Calculated properties

r2SCAN gives Na2MgGeCl6 [R3] an energy above hull of 50 meV/atom, a cohesive energy of 3.27 eV/atom and a density of 2.48 g/cm³.
r²SCAN+rVV10 predicts that Rb2GeBr6 [Fm-3m] has an energy above hull of 0.0 meV/atom, a cohesive energy of 2.88 eV/atom and a density of 4.29 g/cm³.
r2SCAN predicts that Tl3Cd2SnF9 [P-3m1] has an energy above hull of 62 meV/atom, a cohesive energy of 3.49 eV/atom, a density of 6.84 g/cm³ and a formation energy with spin-orbit coupling of -2.147 eV/atom.
r2SCAN gives CuAu-ordered GaAlAs2 [P-4m2] an energy above hull of 4 meV/atom, a cohesive energy of 3.58 eV/atom and a density of 4.48 g/cm³.
r²SCAN+rVV10 predicts that C14H12CaN2O10 [P-1] has an energy above hull of 357 meV/atom, a cohesive energy of 5.06 eV/atom and a density of 1.64 g/cm³.
r²SCAN+rVV10 gives AlRhCl6 [C2] an energy above hull of 0.0 meV/atom, a cohesive energy of 3.58 eV/atom and a density of 3.24 g/cm³.
r²SCAN+rVV10 predicts that C16H16N2O5Zn [P-1] has an energy above hull of 173 meV/atom, a cohesive energy of 4.98 eV/atom and a density of 1.66 g/cm³.
r²SCAN+U+rVV10 gives Rb4MnBr7 [C2/m] an energy above hull of 51 meV/atom and a density of 3.68 g/cm³.
r²SCAN+U gives BaFeSi4O10 [P4/nmm] an energy above hull of 10 meV/atom and a density of 3.36 g/cm³. In experiments on BaFeSi4O10 (gillespite, P4/ncc), the density is 3.402 g/cm³.
r²SCAN+rVV10 predicts that KTlTe [Pnma] has an energy above hull of 0.0 meV/atom, a cohesive energy of 2.71 eV/atom, a density of 5.70 g/cm³ and a formation energy with spin-orbit coupling of -0.750 eV/atom.
r²SCAN+rVV10 gives RbTmTe4 [P4/nbm] (remark: 4f levels left out) an energy above hull of 1 meV/atom, a density of 6.16 g/cm³ and a formation energy with spin-orbit coupling of -1.066 eV/atom.
r2SCAN gives cubic Li3Bi an energy above hull of 7 meV/atom, a cohesive energy of 2.38 eV/atom, a density of 5.07 g/cm³ and a formation energy with spin-orbit coupling of -0.600 eV/atom. Experiment gives Li3Bi (Fm-3m) a density of 5.03 g/cm³ (X-ray density) and a formation enthalpy of -232.3 kJ/mol.
r2SCAN gives AgCuP2S6 [C2/c] an energy above hull of 88 meV/atom, a cohesive energy of 3.32 eV/atom and a density of 3.34 g/cm³.
r2SCAN predicts that BaCdAs2O7 [P-1] has an energy above hull of 0.0 meV/atom, a cohesive energy of 4.48 eV/atom and a density of 5.27 g/cm³.
r2SCAN predicts that NaBiF6 [R-3] has an energy above hull of 0.0 meV/atom, a cohesive energy of 3.42 eV/atom, a density of 4.59 g/cm³ and a formation energy with spin-orbit coupling of -2.274 eV/atom.
r²SCAN+rVV10 gives Cs2MgCrS4 [Fddd] an energy above hull of 73 meV/atom, a cohesive energy of 3.71 eV/atom and a density of 3.18 g/cm³.
r²SCAN+rVV10 gives C7H2Br2FN [P2_1/c] an energy above hull of 340 meV/atom, a cohesive energy of 5.18 eV/atom and a density of 2.48 g/cm³.
r²SCAN+rVV10 predicts that SrAlSb2 [C2/c] has an energy above hull of 102 meV/atom, a cohesive energy of 3.44 eV/atom, a density of 4.60 g/cm³ and a formation energy with spin-orbit coupling of -0.616 eV/atom.
r²SCAN+rVV10 gives Cs2TlLaBr6 [P2_1/c] an energy above hull of 40 meV/atom, a cohesive energy of 3.63 eV/atom, a density of 4.42 g/cm³ and a formation energy with spin-orbit coupling of -1.908 eV/atom.
r²SCAN+U+rVV10 gives FeSeBr7 [Pc] an energy above hull of 18 meV/atom and a density of 3.82 g/cm³.
r2SCAN predicts that LiAg2US4 [P2/m] has an energy above hull of 25 meV/atom, a cohesive energy of 4.10 eV/atom, a density of 6.16 g/cm³ and a formation energy with spin-orbit coupling of -1.028 eV/atom.
r²SCAN+rVV10 predicts that KIn2NpCl6 [R3] has an energy above hull of 80 meV/atom, a cohesive energy of 3.71 eV/atom, a density of 3.77 g/cm³ and a formation energy with spin-orbit coupling of -1.786 eV/atom.
r2SCAN gives ZnAlON [Pmc2_1] an energy above hull of 59 meV/atom, a cohesive energy of 4.81 eV/atom and a density of 4.58 g/cm³.
r²SCAN+rVV10 predicts that C12H11ClN2O3 [P2_1] has an energy above hull of 304 meV/atom, a cohesive energy of 4.95 eV/atom and a density of 1.56 g/cm³.